{"compound": "Tl5Hg2Te5", "space_group": "No. 12", "method": "G0W0@r2SCAN", "G0W0 band narrowing at the Fermi level (r2SCAN starting point) [%]": -6, "r2SCAN+G0W0 occupied QP bandwidth [eV]": 6.72, "Z(E_F) from r2SCAN-based G0W0": 0.70}